Formula & Space group & System & Theory & Remark & Result \\
\hline
Y6WO12 & R-3 & electrons & r2SCAN with spin–orbit coupling & The electrons are so heavy that they may hop rather than move in bands, which the calculation assumes & peak relaxation-time-normalized power factor at 300 K 3.0 ×10¹⁰ W/(m K² s); peak relaxation-time-normalized power factor at 600 K 2.0 ×10¹⁰ W/(m K² s); peak relaxation-time-normalized power factor at 900 K 1.6 ×10¹⁰ W/(m K² s) \\
GdNpO4 & P4/mmm & - & r²SCAN & - & cohesion energy 6.85 eV atom⁻¹; mass per unit volume 9.88 g/cm3; formation energy per atom including spin-orbit coupling -3.577 eV atom⁻¹ \\
Ca2NiAsO6 & I4/m & - & PBE+U & - & lattice parameter a 5.311 Å; unit-cell parameter c 7.917 Å \\
Mg3InSb5Se6S6 (001) & Cm & - & r²SCAN & - & specific surface energy 0.1 J/m^2 \\